Calculated properties

PbMnO$_3$ (space group #99) by r2SCAN+U => formation energy per atom -1.56 eV per atom